Computed values

Ca2(C2O4)Cl2·2H2O (space group C2/m) by r2SCAN → r.m.s. amplitude of vibration of carbon parallel to the a axis at 298 K 0.078 Å, u_rms(C) along b at 298 K 0.083 Å, root mean square atomic displacement (C, ∥ c, 298 K) 0.097 Å, r.m.s. amplitude of vibration of oxygen parallel to the a axis at 298 K 0.097 Å, u_rms(O) along b at 298 K 0.096 Å, root mean square atomic displacement (O, ∥ c, 298 K) 0.117 Å
Au-Zn-Al compound Au6ZnAl2 (space group Fmmm) by r2SCAN → Vzz(Zn) -0.81 ×10²¹ V/m², EFG asymmetry parameter η at the Zn site 0.43, magnitude of the Zn quadrupole coupling constant 2.38 MHz, highest ν_NQR(Zn) 0.691 MHz, Vzz(Al) -0.56 ×10²¹ V/m², EFG asymmetry parameter η at the Al site 0.28
Zr-Co-Ni compound Zr3CoNi (space group C2/m) by r2SCAN → unscreened plasma frequency 2.70 eV, rms Fermi velocity ⟨v_F²⟩^(1/2) 2.48 ×10⁵ m/s, resistivity–mean free path product (ρλ) 17.7 ×10⁻¹⁶ Ω m², smallest principal plasma frequency 2.47 eV, plasma frequency along the direction where it is highest 2.90 eV, ρλ along the most favorable axis 16.0 ×10⁻¹⁶ Ω m²
Cs2Ga2O(BO3)2 (space group P21/c) by r2SCAN + spin-orbit coupling → SOC-induced valence-band spin splitting 0.00 meV, spin-splitting parameter α of the valence band 0.00 eV Å, spin-orbit-induced spin splitting in the conduction band 0.00 meV, k-linear conduction-band spin-splitting coefficient 0.00 eV Å
Bi3CoO6 (space group Cmc21) by HSE06 → calculated band gap 2.50 eV
PdSnGe (space group F-43m) by r2SCAN → free-carrier plasma energy without interband screening 6.55 eV, ħω of the lowest plasmon 13.93 eV, plasmonic FOM (−Re ε/Im ε) at 633 nm 0.24, αs (opaque sample) 33 %, visible light transmittance of a 10 nm film 18 %, average interband ε₂ between 800 and 2500 nm 32
Y2GaBi (space group Cmcm) by r2SCAN+rVV10 → formation energy from the elements -0.90 eV per atom
SnPb2SrTe3S (space group Pm), -1% uniaxial strain along [100] by HSE06 → lattice parameter a 7.831 Å, unit-cell edge length b 4.496 Å, lattice constant c 7.960 Å, ρ 6.436 g/cc, ⟨dNN⟩ 3.017 Å, min. S–1NN distance 2.794 Å
Ca2RhAuN (calcium rhodium gold nitride) (space group P4/mmm) by r2SCAN → unscreened plasma frequency 4.96 eV, rms Fermi velocity ⟨v_F²⟩^(1/2) 7.16 ×10⁵ m/s, resistivity–mean free path product (ρλ) 15.0 ×10⁻¹⁶ Ω m², smallest principal plasma frequency 2.87 eV, plasma frequency along the direction where it is highest 7.57 eV, ρλ along the most favorable axis 6.68 ×10⁻¹⁶ Ω m²
Ag2GaAlO4 (silver gallium aluminum oxide) (space group P-3m1), missing O atom (VO), site 2d at 1/3 2/3 0.08, in equilibrium with the phases into which the crystal would decompose by r2SCAN with HSE06 band edges (remark: further charges may be stable) → defect formation energy at the valence band maximum (q = +2) 0.87 eV, defect formation energy at the valence band maximum (q = +1) 1.90 eV, defect formation energy at the valence band maximum (q = 0) 3.25 eV
Ba2CuZnO4 (barium copper zinc oxide) (space group P4/mmm) by r2SCAN (remark: without LO-TO splitting) → ω_max(Γ) 772 1/cm
Cs4PbU3S12 (cesium lead uranium sulfide) (space group Im-3m) by r2SCAN+rVV10 → average QTAIM atomic volume of Cs 35.2 Å³, average QTAIM atomic volume of Pb 22.3 Å³, average QTAIM atomic volume of U 17.6 Å³, average QTAIM atomic volume of S 30.2 Å³
Fm-3m BaO(100) on Fm-3m KBr(110) by r2SCAN+rVV10 with HSE06 band edges → valence band discontinuity ΔEv (positive if higher in BaO) 1.87 eV, conduction band discontinuity ΔEc (positive if higher in BaO) -0.422 eV
PbFeO4B (space group Pnma) by HSEsol → isotropic shear modulus 38.5 GPa, effective isotropic Young modulus Y 98.2 GPa, isotropic Poisson's ratio 0.276, elastic modulus C11 64.4 GPa, elastic modulus C12 43.3 GPa, elastic modulus C13 69.1 GPa
Na-Li-Ce-Bi compound NaLi2CeBi2 (space group P-3m1) by r2SCAN+rVV10 → max. atomic-sphere spin moment ms 1.08 μ_B
ZnSe2O5 (space group Pbcn), O-site N (NO), site 4c at 0 0.43 0.25 by HSE06 → trap level Et − Ev (3+/2+) 0.74 eV, trap depth Ec − Et (3+/2+) 3.67 eV, trap level Et − Ev (0/1−) 1.29 eV, trap depth Ec − Et (0/1−) 3.12 eV